Simulation summary

Ti-Cr-Pt compound Ti2CrPt9 in P4/mmm, #123 by r2SCAN meta-GGA -> d(log moment)/d(log volume) 0.47, hydrostatic bulk modulus 248 GPa
Sc-Mg compound ScMg4 in I4/mmm, #139 by r2SCAN meta-GGA -> d(log moment)/d(log volume) 0.63, hydrostatic bulk modulus 42.9 GPa
Sc3Zr3MnTe2 in P-62m by r2SCAN meta-GGA -> d(log moment)/d(log volume) 1.48, hydrostatic bulk modulus 71.8 GPa
calcium cobalt gold phosphide CaCoAuP in P4/nmm, #129 by r2SCAN meta-GGA -> d(log moment)/d(log volume) 1.11, hydrostatic bulk modulus 83.2 GPa
La5AgAl2 in I4/mcm by r2SCAN meta-GGA -> d(log moment)/d(log volume) -1.89, hydrostatic bulk modulus 37.1 GPa
Y4Ni3RuSi4 in P-4m2 by r2SCAN meta-GGA -> d(log moment)/d(log volume) 1.14, hydrostatic bulk modulus 98.6 GPa
Ba-Sr-Ca compound Ba6Sr2Ca in P21/m, #11 by r2SCAN meta-GGA -> d(log moment)/d(log volume) -0.11, hydrostatic bulk modulus 9.9 GPa
V-Cr-Al compound V3CrAl2 in Cmmm, #65 by r2SCAN meta-GGA -> d(log moment)/d(log volume) 2.29, hydrostatic bulk modulus 107 GPa
Zr-V-Al compound Zr2V3Al in R-3m, #166 by r2SCAN meta-GGA -> d(log moment)/d(log volume) 3.49, hydrostatic bulk modulus 102 GPa
Mn-Rh-Pt compound MnRh6Pt in P4/mmm, #123 by r2SCAN meta-GGA -> d(log moment)/d(log volume) 0.82, hydrostatic bulk modulus 247 GPa
Sc3CoIr2Sn3 in P-62m by r2SCAN meta-GGA -> d(log moment)/d(log volume) 2.35, hydrostatic bulk modulus 134 GPa
V-Fe-Ir-Ga compound VFeIrGa in F-43m, #216 by r2SCAN meta-GGA -> d(log moment)/d(log volume) 1.61, hydrostatic bulk modulus 212 GPa
Ti-Mo-Zn compound Ti5MoZn4 in P4/mmm, #123 by r2SCAN meta-GGA -> d(log moment)/d(log volume) 3.13, hydrostatic bulk modulus 123 GPa
Cr-Ni-Pt compound CrNi2Pt in I-4m2, #119 by r2SCAN meta-GGA -> d(log moment)/d(log volume) 1.95, hydrostatic bulk modulus 205 GPa
Ta-Fe-Ni-Ir compound TaFeNiIr in Pmmm, #47 by r2SCAN meta-GGA -> d(log moment)/d(log volume) 1.62, hydrostatic bulk modulus 245 GPa
orthorhombic SnTi3 by r2SCAN meta-GGA -> d(log moment)/d(log volume) 3.33, hydrostatic bulk modulus 109 GPa